Calculated properties

Task: estimate the r2SCAN+U result for Ba<sub>2</sub>La<sub>2</sub>NiTe<sub>2</sub>O<sub>12</sub> in R-3, no. 148.
Answer: magnetic moment per formula unit 0.00 μB

Q: What does PBE+U give for GdCo<sub>4</sub>P<sub>12</sub> (gadolinium cobalt phosphide) in Im-3, no. 204 (remark: another spin order may be lower)?
A: The magnetic moment per formula unit is 7.91 μB.

Q: What does DFT-r2SCAN give for Sr<sub>3</sub>CaFe<sub>4</sub>O<sub>12</sub> (strontium calcium iron oxide) in P4/mmm, no. 123?
A: The magnetic moment per formula unit is 15.32 μB.

Task: estimate the r2SCAN+rVV10 result for rock salt plutonium monobismuthide.
Answer: magnetic moment per formula unit 0.00 μB

Q: What does DFT-r2SCAN give for Mo<sub>3</sub>SiO<sub>8</sub> in P3m1, no. 156?
A: The magnetic moment per formula unit is 0.00 μB.

Task: estimate the DFT-r2SCAN result for U<sub>5</sub>P<sub>2</sub>S<sub>3</sub> in R-3m, no. 166.
Answer: magnetic moment per formula unit 13.11 μB

Q: What does PBE+U give for Na<sub>2</sub>MgVF<sub>8</sub> (sodium magnesium vanadium fluoride) in I-4, no. 82 (remark: another spin order may be lower)?
A: The magnetic moment per formula unit is 1.00 μB.

Task: estimate the DFT-r2SCAN result for intermetallic Mn<sub>6</sub>Rh<sub>5</sub>Ga in Cmmm, no. 65.
Answer: magnetic moment per formula unit 0.00 μB